## SnSiO<sub>4</sub> [C2/m]
SevenNet-l3i5 (machine-learned potential) results
volume of the unit cell (48 atoms): 491.2 Å³

## L12 Ni<sub>3</sub>Ti [Pm-3m]
SCAN results
volume of the unit cell: 44.96 Å³
number of formula units Z: 1
volume per atom: 11.24 Å³

## ZnMgRbBO<sub>3</sub>Br<sub>2</sub> [R3]
SevenNet-l3i5 (machine-learned potential) results
volume of the unit cell (hexagonal axes): 670.9 Å³
number of formula units Z: 3

## magnesium mercury oxide Mg<sub>3</sub>HgO<sub>4</sub> [P3m1]
GGA-PBEsol results
volume of the unit cell (8 atoms): 104.8 Å³

## ThNiPb intermetallic [F-43m]
r²SCAN results
volume of the unit cell (Z = 4): 290.9 Å³

## barium lutetium tantalum oxide Ba<sub>2</sub>LuTaO<sub>6</sub> [P4/mmm]
r²SCAN results
volume of the unit cell (Z = 1): 148.7 Å³

## cadmium mercury sulfide CdHg<sub>4</sub>S<sub>5</sub> [R3m]
GGA-PBEsol results
volume of the unit cell (hexagonal axes): 756.8 Å³
number of atoms in the cell: 30

## In<sub>2</sub>SbCl [Pmn2<sub>1</sub>]
GGA-PBEsol results
volume of the unit cell (Z = 2): 229.8 Å³